Calculated properties

## Cu<sub>3</sub>VO<sub>4</sub> (I-42m, No. 121)
r2SCAN+SOC results
remark: The undoped crystal's own electrons and holes change the coefficient by 10 μV/K or more up to 10²⁰ per cm³ at 600 K and up to 10²⁰ at 900 K, and the second set's often at heavier doping and lower temperature too. Those values, of which some even have their sign reversed, hang on the gap, and on giving electrons and holes the same relaxation time. r2SCAN usually makes a gap too narrow. HSE06 gives these bands a gap of 1.79 eV
intrinsic electrical conductivity divided by the relaxation time at 300 K: 0.0011 ×10¹⁸ per Ω m s
intrinsic electrical conductivity divided by the relaxation time at 600 K: 0.19 ×10¹⁸ per Ω m s
intrinsic electrical conductivity divided by the relaxation time at 900 K: 1.3 ×10¹⁸ per Ω m s

## CaMgGe (P-62m, No. 189)
HSE06+SOC results
conductivity-to-relaxation-time ratio (undoped, a direction, 300 K): 0.0039 ×10¹⁸ per Ω m s
conductivity-to-relaxation-time ratio (undoped, a direction, 600 K): 0.11 ×10¹⁸ per Ω m s
conductivity-to-relaxation-time ratio (undoped, a direction, 900 K): 0.48 ×10¹⁸ per Ω m s
intrinsic σ/τ along c at 300 K: 0.0096 ×10¹⁸ per Ω m s
intrinsic σ/τ along c at 600 K: 0.34 ×10¹⁸ per Ω m s
intrinsic σ/τ along c at 900 K: 1.6 ×10¹⁸ per Ω m s

## FeAsP (P21/c)
r2SCAN+SOC results
remark: The undoped crystal's own electrons and holes change the coefficient by 10 μV/K or more up to 10¹⁹ per cm³ at 600 K and up to 10²⁰ at 900 K, and the second set's often at heavier doping and lower temperature too. Those values, of which some even have their sign reversed, hang on the gap, and on giving electrons and holes the same relaxation time. r2SCAN usually makes a gap too narrow
lowest principal conductivity over scattering time at 300 K without doping: 7.2e-05 ×10¹⁸ per Ω m s
lowest principal conductivity over scattering time at 600 K without doping: 0.053 ×10¹⁸ per Ω m s
lowest principal conductivity over scattering time at 900 K without doping: 0.59 ×10¹⁸ per Ω m s

## SrAg<sub>2</sub>Se<sub>2</sub> (P-3m1, No. 164)
HSE06+SOC results
intrinsic electrical conductivity divided by the relaxation time at 900 K: 0.00080 ×10¹⁸ per Ω m s

## SrAlGeF (P4/nmm, No. 129)
HSE06+SOC results
conductivity-to-relaxation-time ratio (undoped, a direction, 300 K): 22 ×10¹⁸ per Ω m s
conductivity-to-relaxation-time ratio (undoped, a direction, 600 K): 31 ×10¹⁸ per Ω m s
conductivity-to-relaxation-time ratio (undoped, a direction, 900 K): 39 ×10¹⁸ per Ω m s

## CdSe (P6<sub>3</sub>mc, No. 186)
r2SCAN+SOC results
remark: The undoped crystal's own electrons and holes change the coefficient by 10 μV/K or more up to 10¹⁸ per cm³ at 900 K, and the second set's often at heavier doping and lower temperature too. Those values hang on the gap, and on giving electrons and holes the same relaxation time. r2SCAN usually makes a gap too narrow. HSE06 gives these bands a gap of 1.43 eV
conductivity-to-relaxation-time ratio (undoped, a direction, 600 K): 0.00026 ×10¹⁸ per Ω m s
conductivity-to-relaxation-time ratio (undoped, a direction, 900 K): 0.012 ×10¹⁸ per Ω m s
intrinsic σ/τ along c at 600 K: 0.00027 ×10¹⁸ per Ω m s
intrinsic σ/τ along c at 900 K: 0.012 ×10¹⁸ per Ω m s

## GeAsP (P2<sub>1</sub>, No. 4)
HSE06+SOC results
intrinsic electrical conductivity divided by the relaxation time at 900 K: 0.0018 ×10¹⁸ per Ω m s

## Ag6TeO6 (R-3)
r2SCAN+SOC results
remark: The undoped crystal's own electrons and holes change the coefficient by 10 μV/K or more up to 10¹⁹ per cm³ at 600 K and up to 10²⁰ at 900 K, and the second set's often at heavier doping and lower temperature too. Those values, of which some even have their sign reversed, hang on the gap, and on giving electrons and holes the same relaxation time. r2SCAN usually makes a gap too narrow. HSE06 gives these bands a gap of 1.20 eV
intrinsic electrical conductivity divided by the relaxation time at 300 K: 0.0014 ×10¹⁸ per Ω m s
intrinsic electrical conductivity divided by the relaxation time at 600 K: 0.21 ×10¹⁸ per Ω m s
intrinsic electrical conductivity divided by the relaxation time at 900 K: 1.3 ×10¹⁸ per Ω m s

## AgGa<sub>5</sub>Te<sub>8</sub> (C2, No. 5)
r2SCAN+SOC results
remark: The undoped crystal's own electrons and holes change the coefficient by 10 μV/K or more up to 10¹⁸ per cm³ at 300 K, up to 10¹⁹ at 600 K and up to 10²⁰ at 900 K, and the second set's often at heavier doping and lower temperature too. Those values, of which some even have their sign reversed, hang on the gap, and on giving electrons and holes the same relaxation time. r2SCAN usually makes a gap too narrow. HSE06 gives these bands a gap of 0.56 eV
lowest principal conductivity over scattering time at 300 K without doping: 0.012 ×10¹⁸ per Ω m s
lowest principal conductivity over scattering time at 600 K without doping: 0.29 ×10¹⁸ per Ω m s
lowest principal conductivity over scattering time at 900 K without doping: 1.2 ×10¹⁸ per Ω m s

## Zn<sub>2</sub>SnGeN<sub>4</sub> (I-4, No. 82)
r2SCAN+SOC results
remark: The undoped crystal's own electrons and holes change the coefficient by 10 μV/K or more up to 10¹⁸ per cm³ at 900 K, and the second set's often at heavier doping and lower temperature too. Those values hang on the gap, and on giving electrons and holes the same relaxation time. r2SCAN usually makes a gap too narrow. HSE06 gives these bands a gap of 2.03 eV
conductivity-to-relaxation-time ratio (undoped, a direction, 900 K): 0.0089 ×10¹⁸ per Ω m s
intrinsic σ/τ along c at 900 K: 0.0092 ×10¹⁸ per Ω m s

## Sr2GeN2 (Cmce)
HSE06+SOC results
conductivity-to-relaxation-time ratio (undoped, a direction, 300 K): 7.7 ×10¹⁸ per Ω m s
conductivity-to-relaxation-time ratio (undoped, a direction, 600 K): 16 ×10¹⁸ per Ω m s
conductivity-to-relaxation-time ratio (undoped, a direction, 900 K): 25 ×10¹⁸ per Ω m s
conductivity-to-relaxation-time ratio (undoped, b direction, 300 K): 0.71 ×10¹⁸ per Ω m s
conductivity-to-relaxation-time ratio (undoped, b direction, 600 K): 1.4 ×10¹⁸ per Ω m s
conductivity-to-relaxation-time ratio (undoped, b direction, 900 K): 1.9 ×10¹⁸ per Ω m s

## ScAlCO (R-3m, No. 166)
HSE06+SOC results
conductivity-to-relaxation-time ratio (undoped, a direction, 600 K): 0.00023 ×10¹⁸ per Ω m s
conductivity-to-relaxation-time ratio (undoped, a direction, 900 K): 0.018 ×10¹⁸ per Ω m s
intrinsic σ/τ along c at 600 K: 1.3e-05 ×10¹⁸ per Ω m s
intrinsic σ/τ along c at 900 K: 0.00074 ×10¹⁸ per Ω m s

## B20 RuGe (P213)
r2SCAN+SOC results
remark: The undoped crystal's own electrons and holes change the coefficient by 10 μV/K or more up to 10²⁰ per cm³ at 300 K, up to 10²¹ at 600 K and up to 10²¹ at 900 K, and the second set's often at heavier doping and lower temperature too. Those values, of which some even have their sign reversed, hang on the gap, and on giving electrons and holes the same relaxation time. HSE06 gives these bands a gap of 0.52 eV
intrinsic electrical conductivity divided by the relaxation time at 300 K: 1.4 ×10¹⁸ per Ω m s
intrinsic electrical conductivity divided by the relaxation time at 600 K: 8.8 ×10¹⁸ per Ω m s
intrinsic electrical conductivity divided by the relaxation time at 900 K: 19 ×10¹⁸ per Ω m s

## BiSb<sub>7</sub>Te<sub>12</sub> (C2/m, No. 12)
r2SCAN+SOC results
remark: The undoped crystal's own electrons and holes change the coefficient by 10 μV/K or more up to 10¹⁸ per cm³ at 300 K, up to 10¹⁹ at 600 K and up to 10²⁰ at 900 K, and the second set's often at heavier doping and lower temperature too. Those values hang on the gap, and on giving electrons and holes the same relaxation time. r2SCAN usually makes a gap too narrow. In the DFT code and without spin-orbit coupling, HSE06 gives these bands a gap of 0.48 eV
σ/τ in the direction of maximum conductivity at zero doping and T = 300 K: 0.31 ×10¹⁸ per Ω m s
σ/τ in the direction of maximum conductivity at zero doping and T = 600 K: 3.1 ×10¹⁸ per Ω m s
σ/τ in the direction of maximum conductivity at zero doping and T = 900 K: 7.7 ×10¹⁸ per Ω m s
σ<sub>2</sub>/τ (undoped, 300 K): 0.30 ×10¹⁸ per Ω m s
σ<sub>2</sub>/τ (undoped, 600 K): 3.0 ×10¹⁸ per Ω m s
σ<sub>2</sub>/τ (undoped, 900 K): 7.6 ×10¹⁸ per Ω m s

## CuHg<sub>2</sub>AlTe<sub>4</sub> (Pmn2<sub>1</sub>, No. 31)
r2SCAN+SOC results
remark: The undoped crystal's own electrons and holes change the coefficient by 10 μV/K or more up to 10¹⁸ per cm³ at 600 K and up to 10¹⁹ at 900 K, and the second set's often at heavier doping and lower temperature too. Those values, of which some even have their sign reversed, hang on the gap, and on giving electrons and holes the same relaxation time. r2SCAN usually makes a gap too narrow. HSE06 gives these bands a gap of 0.80 eV
intrinsic σ/τ along c at 600 K: 0.083 ×10¹⁸ per Ω m s
intrinsic σ/τ along c at 900 K: 0.45 ×10¹⁸ per Ω m s

## DyCuW<sub>2</sub>O<sub>8</sub> (P-1, No. 2)
r2SCAN+SOC results
remark: The undoped crystal's own electrons and holes change the coefficient by 10 μV/K or more up to 10¹⁸ per cm³ at 900 K, and the second set's often at heavier doping and lower temperature too. Those values hang on the gap, and on giving electrons and holes the same relaxation time. r2SCAN usually makes a gap too narrow. In the DFT code and without spin-orbit coupling, HSE06 gives these bands a gap of 2.37 eV
σ/τ in the direction of maximum conductivity at zero doping and T = 600 K: 5.6e-05 ×10¹⁸ per Ω m s
σ/τ in the direction of maximum conductivity at zero doping and T = 900 K: 0.0056 ×10¹⁸ per Ω m s
σ<sub>2</sub>/τ (undoped, 600 K): 3.4e-05 ×10¹⁸ per Ω m s
σ<sub>2</sub>/τ (undoped, 900 K): 0.0033 ×10¹⁸ per Ω m s
lowest principal conductivity over scattering time at 600 K without doping: 2e-05 ×10¹⁸ per Ω m s
lowest principal conductivity over scattering time at 900 K without doping: 0.0021 ×10¹⁸ per Ω m s